- RuCrBr6 in C2/m: rev-vdW-DF2 (remark: another spin order may be lower) magnetic moment 4.62 μB per formula unit
- Ni2PtFe in Pmmm: LDA (remark: another spin order may be lower) magnetic moment 4.25 μB per formula unit
- CsLiSnAs2 in I-4m2: r2SCAN+rVV10 magnetic moment 0.00 μB per formula unit
- La10Ge3P3 in P-62m: r2SCAN magnetic moment 0.00 μB per formula unit
- bismuth trisulfide in R-3m: r2SCAN+D4 magnetic moment 0.00 μB per formula unit
- Hg4TeSe3 in Pmm2: HSE06+D3 magnetic moment 0.00 μB per formula unit
- Fe5Mn in P2/m: LDA (remark: another spin order may be lower) magnetic moment 10.81 μB per formula unit
- Cu2La2O5 in Pnma: r2SCAN+U magnetic moment 0.00 μB per formula unit
- GeTeSe in I212121: r2SCAN+rVV10 magnetic moment 0.00 μB per formula unit
- NbRb4O4 in I-4: r2SCAN+rVV10 magnetic moment 0.71 μB per formula unit
- W3Sr2Na2O12 in P1: HSE06 magnetic moment 0.00 μB per formula unit
- BeCo2Ta in Fm-3m: r2SCAN magnetic moment 0.00 μB per formula unit
- Ag3UI2Br6 in C2/m: r2SCAN+U magnetic moment 0.00 μB per formula unit
- caesium dichloroiodide in R-3m: r2SCAN magnetic moment 0.00 μB per formula unit
- MnCuSrTe3 in P21/m: optPBE-vdW magnetic moment 4.12 μB per formula unit
- Cu3Ta in P4/mmm: r2SCAN magnetic moment 0.00 μB per formula unit